DFT (r2SCAN) run on VFe2Co in F-43m, No. 216 finished: Re(ε) at 633 nm = 9.7, imaginary part of the dielectric function at 633 nm = 30
DFT (r2SCAN) run on CaYPd4Al2 in P-6m2, No. 187 finished: Re(ε) at 633 nm = -6.6, imaginary part of the dielectric function at 633 nm = 7.7
DFT (r2SCAN) run on PtCd2Ga in P6_3/mmc, No. 194 finished: Re(ε) at 633 nm = 4.5, imaginary part of the dielectric function at 633 nm = 24
DFT (r2SCAN) run on Sr2IrCuN in P4/mmm, No. 123 finished: Re(ε) at 633 nm = -5.4, imaginary part of the dielectric function at 633 nm = 14
DFT (r2SCAN) run on CaCu2Al2 in I4/mmm finished: Re(ε) at 633 nm = -12, imaginary part of the dielectric function at 633 nm = 17
DFT (r2SCAN) run on La4Pd12As in Im-3m, No. 229 finished: Re(ε) at 633 nm = 8.2, imaginary part of the dielectric function at 633 nm = 15
DFT (r2SCAN) run on B2 TiRu in Pm-3m, No. 221 finished: Re(ε) at 633 nm = 29, imaginary part of the dielectric function at 633 nm = 37
DFT (r2SCAN) run on ZnGa4Al7 in P-3m1, No. 164 finished: Re(ε) at 633 nm = -58, imaginary part of the dielectric function at 633 nm = 25
DFT (r2SCAN) run on Pt12Cu3Ga in P4/mmm finished: Re(ε) at 633 nm = -17, imaginary part of the dielectric function at 633 nm = 22
DFT (r2SCAN) run on Ti6Co2N in P2_1/c, No. 14 finished: Re(ε) at 633 nm = 6.2, imaginary part of the dielectric function at 633 nm = 24
DFT (r2SCAN) run on Sc2RhZn in Fm-3m, No. 225 finished: Re(ε) at 633 nm = -0.48, imaginary part of the dielectric function at 633 nm = 7.2
DFT (r2SCAN) run on FeCo4 in I4/mmm, No. 139 finished: Re(ε) at 633 nm = -0.86, imaginary part of the dielectric function at 633 nm = 13
DFT (r2SCAN) run on Ir2ZnIn in P4/mmm, No. 123 finished: Re(ε) at 633 nm = 1.0, imaginary part of the dielectric function at 633 nm = 17
DFT (r2SCAN) run on Zr2Zn3Al in Pmm2, No. 25 finished: Re(ε) at 633 nm = 3.2, imaginary part of the dielectric function at 633 nm = 18
DFT (r2SCAN) run on Li2SrAg2Sb2 in R-3m, No. 166 finished: Re(ε) at 633 nm = 16, imaginary part of the dielectric function at 633 nm = 16
DFT (r2SCAN) run on Pd8Pt2Ga in C2/m, No. 12 finished: Re(ε) at 633 nm = -17, imaginary part of the dielectric function at 633 nm = 19
r2SCAN+rVV10 run on NiGaTe in R-3m, No. 166 finished: Re(ε) at 633 nm = 1.9, imaginary part of the dielectric function at 633 nm = 14
DFT (r2SCAN) run on Sr2Au4Ga3Ge in P-4m2, No. 115 finished: Re(ε) at 633 nm = -12, imaginary part of the dielectric function at 633 nm = 17
DFT (r2SCAN) run on CaPdAl in P-62m, No. 189 finished: Re(ε) at 633 nm = -9.3, imaginary part of the dielectric function at 633 nm = 10
DFT (r2SCAN) run on La3In4Ge in I4/mcm finished: Re(ε) at 633 nm = 0.24, imaginary part of the dielectric function at 633 nm = 16
DFT (r2SCAN) run on Zr3Cu4Sn4 in Immm, No. 71 finished: Re(ε) at 633 nm = 11, imaginary part of the dielectric function at 633 nm = 22
DFT (r2SCAN) run on NiAuIn2 in P-3m1, No. 164 finished: Re(ε) at 633 nm = -7.2, imaginary part of the dielectric function at 633 nm = 16
DFT (r2SCAN) run on ZrNiRhAu in Pmmm, No. 47 finished: Re(ε) at 633 nm = 16, imaginary part of the dielectric function at 633 nm = 46
DFT (r2SCAN) run on Cu4GaAl in C2/m, No. 12 finished: Re(ε) at 633 nm = -12, imaginary part of the dielectric function at 633 nm = 15